First-principles data

1. Ag3LiSe2 [P-3m1]: r2SCAN+D4 ρ_calc 6.67 g/cc, formation energy ΔE_cp relative to the most competing phases 66 meV/atom, Fermi-level density of states 0.02 per eV per atom
2. CsNb18C9O6 [P-31m]: r2SCAN meta-GGA ρ_calc 6.62 g/cc, formation energy ΔE_cp relative to the most competing phases 15 meV/atom, cohesive energy per atom 7.16 eV atom⁻¹, Fermi-level density of states 0.30 per eV per atom
3. Al5P2AsSb2 [R3m]: r2SCAN meta-GGA ρ_calc 3.510 g/cc, mean NN distance 2.454 Å, lattice parameter a 4.095 Å, lattice parameter c 50.37 Å, average of the 4 shortest interatomic distances from the Al site 2.514 Å
4. orthorhombic perovskite InO3Pr: r2SCAN meta-GGA ρ_calc 7.27 g/cc, formation energy ΔE_cp relative to the most competing phases -32 meV/atom